First-principles data

cubic ruthenium telluride RuTe2 (space group Pa-3) by DFT (PBEsol) => D_calc 9.131 g/cm^3, mean NN distance 2.637 angstrom, a-axis length 6.376 angstrom, ⟨dNN⟩ (Te site, 4-fold coordination) 2.686 angstrom; vs expt.: density 9.066 g/cm³ (pyrite), a = 6.403 Å (pyrite)
cubic yttrium cobalt carbide YCo3C (space group Pm-3m) by r2SCAN meta-GGA => largest atom-resolved magnetic moment 1.40 μ_B, μ_0M_s 0.69 T, Fermi-level spin polarization magnitude 23 %, energy by which FM order is favored over the best competing order 42 meV per magnetic atom
orthorhombic MgWTeO6 (space group P21212) by DFT (PBE) => D_calc 5.65 g/cm^3, formation energy with respect to competing phases 32 meV/atom, cohesive energy 5.37 eV/atom
NaPaKr2Cl6 (space group P312) by r2SCAN+rVV10 => D_calc 2.94 g/cm^3, formation energy with respect to competing phases 26 meV/atom, cohesive energy 3.34 eV/atom